{"compound": "YbBr2", "space_group": "Pnnm", "system": "(010) surface, 16.9 Å film", "method": "HSE", "specific surface energy [J/m^2]": 0.23}
{"compound": "AcRaS₂", "space_group": "R3̄m, #166", "system": "(101̄7) facet", "method": "GGA-PBEsol", "specific surface energy [J/m^2]": 0.61}
{"compound": "ordered Hf₀.₂₅Ti₀.₇₅", "space_group": "R3̄m, #166", "system": "(112̄0) facet", "method": "r²SCAN", "specific surface energy [J/m^2]": 1.83}
{"compound": "AlV₆Ge", "space_group": "P4/mmm, #123", "system": "(100) facet", "method": "r²SCAN", "specific surface energy [J/m^2]": 2.20}
{"compound": "ScCu2", "space_group": "I4/mmm", "system": "(103) surface", "method": "r²SCAN", "specific surface energy [J/m^2]": 1.78}
{"compound": "GaAsSe", "space_group": "Pnma, #62", "system": "(001) facet", "method": "r²SCAN", "specific surface energy [J/m^2]": 0.36}
{"compound": "Re₂TlKO₈", "space_group": "P2₁, #4", "system": "(100) facet", "method": "r²SCAN", "specific surface energy [J/m^2]": 0.14}
{"compound": "γ2-Zn₃Au", "system": "(210) facet", "method": "r²SCAN", "specific surface energy [J/m^2]": 0.98}
{"compound": "CoMn₃Sc₂", "space_group": "P6₃/mmc, #194", "system": "(101̄0) facet, spin-restricted", "method": "GGA-PBEsol", "specific surface energy [J/m^2]": 2.37}
{"compound": "ReWTi", "space_group": "Cmcm, #63", "system": "(001) facet", "method": "r²SCAN", "specific surface energy [J/m^2]": 3.22}
{"compound": "CdHfF6", "space_group": "Fm-3m", "system": "(001) surface, 12.6 Å film", "method": "r²SCAN", "specific surface energy [J/m^2]": 0.35}
{"compound": "NaH₅P₂O₆", "space_group": "Cc, #9", "system": "(101̄) facet", "method": "r²SCAN", "specific surface energy [J/m^2]": 0.28}
{"compound": "WSn₄Ti₁₅O₄₀", "space_group": "P1, #1", "system": "(100) facet", "method": "r²SCAN", "specific surface energy [J/m^2]": 1.04}
{"compound": "P₄Se₅", "space_group": "Pna2₁, #33", "system": "(111) facet", "method": "r2SCAN+D4", "specific surface energy [J/m^2]": 0.12}
{"compound": "Ag₄Mg₂Sr", "space_group": "I4/mmm, #139", "system": "(100) facet, 3.6 Å thick", "method": "HISS", "remark": "doubtful: it includes the strain energy of another functional's geometry", "specific surface energy [J/m^2]": 0.89}
{"compound": "HgCu₂GeSe₂S₂", "space_group": "C2, #5", "system": "(101) facet", "method": "r²SCAN", "specific surface energy [J/m^2]": 0.41}